First-principles data

[r2SCAN+rVV10] Nb2Te (space group P4/nmm): Nb 4d PDOS at EF (states/eV/Nb atom) = 0.93, Te 5s PDOS at EF (states/eV/Te atom) = 0.028, Te 5p PDOS at EF (states/eV/Te atom) = 0.22
[r²SCAN] Y2RhIrAl (space group Imm2): ħω_p = 3.5 eV, r.m.s. band velocity at the Fermi level = 0.44 ×10⁶ m/s, Fermi-level density of states g(EF) summed over spin = 0.50 per eV per atom, electron-phonon coupling parameter λep = 0.52, electron-phonon coupling parameter for transport = 0.46, energy below which phonons contribute 50% of the transport coupling constant λtr = 13 meV
[r²SCAN] Ir4MgSr2Sb3 (space group P-4m2): DOS within ~0.4 eV of EF = 0.489 states/eV per atom
[r²SCAN] GaZnNiRu (space group F-43m): resistivity ρ at 300 K = 5.1 μΩ-cm
[r2SCAN and r2SCAN+rVV10] Sr4Te3S (space group P2/c): highest LO frequency of the IR-active modes = 214 1/cm
[r²SCAN] Rh3PtIn2Sb2 (space group P2/m): enthalpy of formation = -0.51 eV/atom
[r²SCAN] PtIr2Ti3 (space group Cmmm): electron occupation of the 3d subshell per titanium atom = 2.8, band center ε_3d − EF of occupied Ti states = -2.46 eV, electron occupation of the 5d subshell per iridium atom = 8.0, band center ε_5d − EF of occupied Ir states = -3.38 eV, electron occupation of the 5d subshell per platinum atom = 8.8, band center ε_5d − EF of occupied Pt states = -4.34 eV
[r2SCAN+U] Cs2Pu3O8(TeO3)2 (space group P-1): saturation magnetisation μ_0M_s = 0.17 T
[r2SCAN+D4] Sc3C2 (space group P-3m1): crystal density = 3.21 g/cm3, total DOS at the Fermi energy = 0.343 per eV per atom
[HSEsol] TiPt2Ag (space group I4/mmm) (remark: without LO-TO splitting): maximum zone-center phonon frequency (no LO-TO splitting) = 237 1/cm
[r2SCAN+rVV10] ScTbSb (space group P4/nmm): enthalpy of formation = -1.03 eV/atom
[HSE06+D3] In7HoSb24S48 (space group Cm): crystal density = 4.60 g/cm3, ΔE vs. competing phases = 123 meV per atom